r²SCAN, harmonic, at constant volume gives orthorhombic BeSiN2 in Pna21 (element: Be) a harmonic heat capacity at 298 K by r2SCAN of 50.0 J/(mol K).